* Y3BiO6 (R-3, no. 148), mobile electrons: r2SCAN+SOC (remark: The electrons are so heavy that they may hop rather than move in bands, which the calculation assumes) highest power factor over relaxation time (300 K) 5.9 ×10¹⁰ W/(m K² s), highest power factor over relaxation time (600 K) 4.1 ×10¹⁰ W/(m K² s), highest power factor over relaxation time (900 K) 3.0 ×10¹⁰ W/(m K² s)
* SrZnF4 (001) [I41/a] covered by CoSi2 (110) [Fm-3m]: r2SCAN+rVV10 (remark: this method failed a lab check: work of separation) work of separation 0.641 J/m²
* ordered CdTe0.8S0.2 (R3m, no. 160): r2SCAN+rVV10 lattice thermal conductivity along a at 300 K by the Boltzmann equation in r2SCAN 3.23 W/(m K), lattice thermal conductivity along b at 300 K by the Boltzmann equation in r2SCAN 3.23 W/(m K), lattice thermal conductivity along c at 300 K by the Boltzmann equation in r2SCAN 2.91 W/(m K), free path beyond which half of the heat is carried at 300 K by the Boltzmann equation in r2SCAN 109.4 nm, mean lattice thermal conductivity with one isotope of each element at 300 K by the Boltzmann equation in r2SCAN 3.16 W/(m K), share of the heat-carrying phonons' scattering that is by four-phonon collisions at 300 K by the Boltzmann equation in r2SCAN 33.6 %
* ThV2O7·2H2O (P-1): r²SCAN electrons per atom (filled shells, Th 6d) 1.3, band centre from the valence band top (filled shells, Th 6d) -3.07 eV, electrons per atom (filled shells, Th 5f) 0.5, band centre from the valence band top (filled shells, Th 5f) -1.94 eV, electrons per atom (filled shells, V 3d) 2.9, band centre from the valence band top (filled shells, V 3d) -2.91 eV
* Na4Mn2O5 (Fddd, no. 70): r2SCAN+SOC orbital moments (spins along b, Mn) -0.022 μB
* Na5Sm4Si4O16F (I-4, no. 82): r²SCAN (remark: signs depend on the cell's orientation) piezoelectric stress coefficient (e14) -0.05 C/m², piezoelectric stress coefficient (e15) -0.02 C/m², piezoelectric stress coefficient (e31) -0.15 C/m², piezoelectric stress coefficient (e36) -0.25 C/m²
* CoRu3Sn (Cm, no. 8): r²SCAN shear modulus 78 GPa, Young's modulus 207 GPa
* MgRh3In3 (R-3m, no. 166): r²SCAN (remark: metallic, and in good metals electrons carry most of the heat) bulk over shear modulus 2.35, longitudinal sound speed 4.82 km/s, transverse sound speed 2.51 km/s, mean sound speed 2.81 km/s, Debye temperature 319 K, minimum lattice thermal conductivity 0.80 W/(m K)
* SnGeSSe (P21/m, no. 11), nanosheet, 1 ML: r2SCAN+rVV10 mean distance to the nearest neighbour 2.512 Å, height between the outermost atoms 8.147 Å, lattice constant a 3.892 Å, lattice constant b 4.458 Å
* Ca4Pd3Zn (Pmm2): MACE-MPA-0 (machine-learned potential) volume 24.7 Å³/atom
* Ba4PtAs (I4/mcm, no. 140): r²SCAN states at the Fermi level 0.56 per eV per atom
* 2H-NbTe2 (P63/mmc), sheet, 3 layers: LDA work function 5.42 eV
* Pd2CuSn4 (R-3m, no. 166), P = 1 GPa: r²SCAN density of states within about 0.2 eV of the Fermi level 0.346 states/eV per atom
* Ba5Ti2N6 (P-1, no. 2): HSE06 calculated least direct gap 2.49 eV, calculated band gap with spin-orbit coupling 2.42 eV
* AcNiIrO6 (P312, no. 149): r2SCAN+U shifted to the HSE06 gap refractive index at long wavelengths 2.71, electronic permittivity 7.33, refractive index at 589 nm 3.08, birefringence at long wavelengths 0.347, birefringence at 589 nm 0.872, onset of direct absorption at 1 per μm 1.75 eV
* ordered Sr0.5Ca0.5I2 (P2/m, no. 10): r2SCAN+rVV10 energy above hull 12 meV/atom, cohesive energy 3.55 eV/atom, density 4.09 g/cm³, formation energy with spin-orbit coupling -1.865 eV/atom
* LaScS2 (R-3m, no. 166): HSE06 lowest optical phonon at the zone centre (negative if imaginary) 106.1 cm⁻¹
* C8H14O6 (P21): r2SCAN+SOC valence spin splitting 1 meV, conduction spin splitting 0.00 meV
* Hg2AsCl (Pmma): r2SCAN+rVV10 energy above hull 30 meV/atom, cohesive energy 1.82 eV/atom, density 7.66 g/cm³, formation energy with spin-orbit coupling -0.366 eV/atom
* Au3NbSeTe3 (R3m): PBEsol elastic constant C13 21.93 GPa, elastic constant C33 57.54 GPa, elastic constant C44 20.37 GPa, Poisson's ratio (Hill average) 0.266, longitudinal speed of sound in a polycrystal 2.655 km/s, transverse speed of sound in a polycrystal 1.499 km/s
* La4Pt3Ni (Pmm2, no. 25), Au_Ni, on 1 of 4 sublattice sites: HSE12s (remark: doubtful: the average over energy may be far from the value at the Fermi level itself, and can even change the other way) density of states within about 0.4 eV of the Fermi level 0.661 states/eV per atom
* CaFe4B4 (P42/n, no. 86): r²SCAN shear modulus 126 GPa, Young's modulus 298 GPa
* K5OI2Br (Immm, no. 71): r2SCAN+rVV10 shifted to the HSE06 gap refractive index at long wavelengths 1.67, electronic permittivity 2.78, refractive index at 589 nm 1.70, birefringence at long wavelengths 0.017, birefringence at 589 nm 0.018, onset of direct absorption at 1 per μm 3.18 eV
* LiZr3N4 (Pm-3m, no. 221): r2SCAN, from the optical spectrum plasma energy of the free electrons 5.06 eV
* ScAuPb (F-43m, no. 216): r²SCAN lowest optical phonon at the zone centre (negative if imaginary) 127.4 cm⁻¹
* Ba2Pd3PtSb4 (P-4m2, no. 115): r²SCAN interband ε2 (0.5 eV) 56, interband ε2 (0.75 eV) 38, interband ε2 (1 eV) 28, interband ε2 (1.25 eV) 19, interband ε2 (1.5 eV) 11, interband ε2 (2 eV) 8.6
* Se (C2/c), +0.5% biaxial strain in the (001) plane: LC-ωPBE calculated band gap 6.72 eV; vs experimental value: unstrained Se (grey (trigonal), P3121): band gap 1.8 eV
* Sr3YbMn2O8 (Amm2): r2SCAN+U magnetisation 0.39 T, spin polarisation at Fermi level 100 %
* In3Sb (P63/mmc, no. 194): r2SCAN+rVV10 unscreened plasma energy of free electrons 5.25 eV, least unscreened plasma energy over polarisations 4.45 eV, lowest plasmon 11.90 eV, plasmonic quality −ε1/ε2 at 633 nm 1.1, sunlight absorbed by an opaque piece 18 %, daylight through a 10 nm film 9 %
* Si0.875Sn0.125/Si0.71875Ge0.28125 on Si(001): HSE06+SOC electron barrier from the first layer into the second 0.122 eV, hole barrier from the first layer into the second 0.193 eV, calculated first layer's gap 0.600 eV, calculated second layer's gap 0.915 eV
* SnIrSe (P21/c, no. 14): r²SCAN lattice thermal conductivity along a at 300 K by the Boltzmann equation in r2SCAN 14.06 W/(m K), lattice thermal conductivity along b at 300 K by the Boltzmann equation in r2SCAN 14.09 W/(m K), lattice thermal conductivity along c at 300 K by the Boltzmann equation in r2SCAN 13.91 W/(m K), free path beyond which half of the heat is carried at 300 K by the Boltzmann equation in r2SCAN 106.8 nm, mean lattice thermal conductivity with one isotope of each element at 300 K by the Boltzmann equation in r2SCAN 14.40 W/(m K), share of the heat-carrying phonons' scattering that is by four-phonon collisions at 300 K by the Boltzmann equation in r2SCAN 2.2 %
* Pt3Ge(001) surface (I4/mcm, no. 140), terminated by half a plane of Pt, with PtGe beneath: r²SCAN surface energy 1.72 J/m2